MgZr4Cu in P4/mmm | EAM (force field) | unit cell volume (Z = 1): 122.7 Å³
α-tin(II) telluride | PET-OMAD-S (machine-learned potential) | unit cell volume (hexagonal axes): 185.8 Å³ | number of atoms in the cell: 6 | volume per atom: 30.96 Å³
C7H13Cl2N in P212121 | PBEsol+D3 | unit cell volume (Z = 4): 804.1 Å³ | volume per atom: 8.741 Å³
AgInAl2As2S2 in P-4m2 | r2SCAN+rVV10 | unit cell volume (8 atoms): 184.7 Å³ | volume per atom: 23.09 Å³
SrPr2Sc2O7 in I4/mmm | r2SCAN | unit cell volume: 336.5 Å³ | number of atoms in the cell: 24
Rb2AlH3 in P63mc | r2SCAN | unit cell volume: 291.1 Å³ | number of formula units Z: 2
Ga5P4As in R3m | PET-MAD-S 1.6 (machine-learned potential) | unit cell volume (hexagonal axes, 30 atoms): 621.4 Å³ | volume per atom: 20.71 Å³
Hf (hafnium) in P6/mmm | MACE-MPA-0 (machine-learned potential) | unit cell volume: 66.84 Å³ | number of atoms in the cell: 3
CrFeCo4 in P-1 | MEAM (force field) | unit cell volume (12 atoms): 135.0 Å³
Ir in Cmcm | TM | unit cell volume (4 atoms): 56.57 Å³ | volume per atom: 14.14 Å³
AlB3N2P2 in Cm | rev-vdW-DF2 | unit cell volume: 162.1 Å³ | number of formula units Z: 2
B20 FeGe in P213 | r2SCAN | unit cell volume: 105.4 Å³ | number of atoms in the cell: 8 | volume per atom: 13.17 Å³
CaFe2ScN3 in P21/m | r2SCAN | unit cell volume (Z = 2): 169.7 Å³
GeClBr in C2/m | rev-vdW-DF2 | unit cell volume: 338.1 Å³ | number of formula units Z: 4 | volume per atom: 28.17 Å³
Pd3Cu in Pmmm | PBEsol | unit cell volume (4 atoms): 55.42 Å³
Li2BaBi2 in P4/nmm | r2SCAN | unit cell volume: 283.9 Å³ | number of formula units Z: 2
marcasite-type RuP2 in Pnnm | RPBE | unit cell volume: 89.52 Å³ | number of atoms in the cell: 6 | volume per atom: 14.92 Å³
Ag2MgSiSe4 in Pmn21 | r2SCAN+rVV10 | unit cell volume: 394.7 Å³ | number of atoms in the cell: 16 | volume per atom: 24.67 Å³
BeCuGaTe3 in Cc | MACE-MPA-0+D3(BJ) (machine-learned potential) | unit cell volume (Z = 4): 608.8 Å³
tetragonal BaO2 in I4/mmm | r2SCAN | unit cell volume: 99.49 Å³ | number of atoms in the cell: 6 | volume per atom: 16.58 Å³
PbMgS2 in I4/mcm | r2SCAN+rVV10 | unit cell volume (16 atoms): 345.8 Å³
NiCrF6 in Pn-3 | r2SCAN+U | unit cell volume (Z = 4): 393.6 Å³
Ca6Ir2Au in Immm | r2SCAN | unit cell volume: 974.5 Å³ | number of formula units Z: 4
TaRu in P4/mmm | r2SCAN | unit cell volume: 31.44 Å³ | number of atoms in the cell: 2 | volume per atom: 15.72 Å³